Formula, Space group, Case, Method, Result, lab value
Ta2WSn, P4/nmm, -, r²SCAN, average volume per atom 18.7 Å³/atom, -
Li2In2SiSe6, Cc, self-trapped hole, r2SCAN+rVV10, polaron self-trapping energy 0.08 eV; Et − Ev 0.62 eV; lattice distortion energy 0.54 eV, -
LaYAgAu, F-43m, -, r²SCAN, L* 71; a* (CIELAB colour) 9; CIE 1976 b* coordinate -7; chroma in the CIE L*a*b* colour space 12, -
La5P4S, Immm, -, r²SCAN, Drude plasma frequency 3.0 eV; Fermi velocity vF (rms) 0.65 ×10⁶ m/s; Fermi-level density of states g(EF) summed over spin 0.22 per eV per atom; electron–phonon coupling constant λ 0.17; transport electron-phonon coupling constant 0.20; median phonon energy weighted by α_tr²F(ω)/ω 26 meV, -
GdHS, P63/mmc, -, r2SCAN shifted to the HSE06 gap, long-wavelength limit of the optical refractive index n∞ 2.60; ε_inf 6.77; refractive index at 589 nm 2.75; double refraction at long wavelengths 0.073; double refraction for 589 nm light 0.095; Abbe no. 14, -
ordered Ba0.5Ca0.5AgAs, P-3m1, +0.75% strain applied along the [11-20] axis, PET-OMat-S (machine-learned potential), average volume per atom 25.5 Å³/atom, -
Mo2CrFe3, R-3m, -, r²SCAN, mean Bader atomic volume of molybdenum 15.6 Å^3; mean Bader atomic volume of chromium 10.8 Å^3; mean Bader atomic volume of iron 11.7 Å^3, -
4H-carborundum, -, "substitutional Cr on the Si site (CrSi), Wyckoff position 2b at (1/3, 2/3, 0.25)", r2SCAN with HSE06 band edges, (+/2+) charge transition level above the VBM 0.10 eV; (+/2+) charge transition level below the CBM 3.05 eV; (0/+) charge transition level above the VBM 0.51 eV; (0/+) charge transition level below the CBM 2.64 eV; (-/0) charge transition level above the VBM 2.68 eV; (-/0) charge transition level below the CBM 0.46 eV, "SiC (4H, P63mc): defect level below the conduction band 0.74 eV (for Cr, donor), defect level below the conduction band 0.18 eV (for Cr, donor), defect level below the conduction band 0.18 eV (for Cr, acceptor)"
RbBe2CrF8, R-3, -, r2SCAN+U, ΔHf -3.31 eV per atom, -
TeSe3O8, Ama2, -, HSE06+D3(BJ), lowest zone-centre optic mode frequency (negative when imaginary) 27.42 cm⁻¹, -
Li2PdF6, P42/mnm, -, r²SCAN, pressure shift rate of the highest-frequency vibrational mode 5.0 cm-1/GPa; mode Grüneisen parameter of the highest-frequency phonon 0.43; lowest Grüneisen parameter among modes from 50 cm-1 upward -0.3; bulk modulus B 57 GPa, -
Ca3AgSn2, P4/mmm, -, r2SCAN+SOC, average volume per atom 27.0 Å³/atom, -
Mg2MnNbO6, P1, -, r2SCAN+U, separation of the two highest valence bands in the VBM spin channel 1.03 eV, -
Mg3Co4Ge3, Cmcm, -, r²SCAN, average volume per atom 14.8 Å³/atom, -
Na2PdSe2, Cmc21, "(100) surface, 3.7 Å film", GGA-PBEsol, surface energy γ 0.62 J m⁻², -
ordered SrTi0.5Zr0.5O3, C2/m, -, GGA-PBEsol, ε(0) 80.0, -